Computed values

Crystal	Space group	Case	Theory	Result
B7P2As3Sb2	R3m	+3.6% biaxial strain in the (11-20) plane, other dimensions held	PBEsol	lowest ω$_{opt}$(Γ) (< 0 if imaginary) 61.91 cm-1
Mg2ZnCdHf2O8	Imm2	on the lattice of Mg2ZnCdPt2O8	SevenNet-l3i5 (machine-learned potential)	lowest ω$_{opt}$(Γ) (< 0 if imaginary) 71.58 cm-1
NbTaAsSb	Pmm2, #25	-	PBEsol	lowest ω$_{opt}$(Γ) (< 0 if imaginary) 54.32 cm-1
Cr2S3Se	P3m1	at 8 GPa	r2SCAN+D3(BJ)	lowest ω$_{opt}$(Γ) (< 0 if imaginary) 53.94 cm-1
GaIn$_3$TeS$_3$	Pm, #6	-	PET-MAD-S 1.6 (machine-learned potential)	lowest ω$_{opt}$(Γ) (< 0 if imaginary) 40.42 cm-1
Ba4Se3Te	I4/mmm	+1% uniaxial strain along [110]	PBEsol	lowest ω$_{opt}$(Γ) (< 0 if imaginary) 46.21 cm-1; direction-averaged optical dielectric constant 5.694; long-wavelength index of refraction (isotropic average) 2.386
ZnTi$_3$C	P6$_3$/mmc, #194	-	PET-OMat-S (machine-learned potential)	lowest ω$_{opt}$(Γ) (< 0 if imaginary) 108.6 cm-1
MgRhZn	Amm2	+2% biaxial strain in the (100) plane	PBEsol	lowest ω$_{opt}$(Γ) (< 0 if imaginary) 84.28 cm-1
NbZr$_2$ScO$_8$	I-4, #82	-	PBEsol	lowest ω$_{opt}$(Γ) (< 0 if imaginary) 97.79 cm-1; direction-averaged optical dielectric constant 5.720; long-wavelength index of refraction (isotropic average) 2.392; birefringence Δn (n$_e$ − n$_o$) -0.126
ZnIr$_2$Zr	P4/mmm, #123	+1.5% biaxial strain in the (110) plane, other dimensions held	PET-OMat-S (machine-learned potential)	lowest ω$_{opt}$(Γ) (< 0 if imaginary) 108.0 cm-1
Mo$_2$P$_3$	P-6m2, #187	-	optPBE-vdW	lowest ω$_{opt}$(Γ) (< 0 if imaginary) 137.9 cm-1
V$_2$NbZrN$_4$	P4/mmm, #123	-	PET-OMat-S (machine-learned potential)	lowest ω$_{opt}$(Γ) (< 0 if imaginary) -48.01 cm-1